Computed values

With r²SCAN, we obtain for Cs2CuU3O12 (space group R-3m) a magnetization of 0.059 T and a DOS spin polarization at E<sub>F</sub> of 38 %.